Computed values

r2SCAN+rVV10 predicts that the (0001) surface plane of beryllium fluoride (R-3m) has a semilocal ionisation potential IP = E_vac − E_V of 10.43 eV and an E_vac − E_CBM (semilocal DFT) of 1.42 eV. r2SCAN+rVV10 predicts that the (1 0 0) surface plane of cadmium diarsenide (I4122) has a semilocal ionisation potential IP = E_vac − E_V of 5.35 eV and an E_vac − E_CBM (semilocal DFT) of 4.73 eV.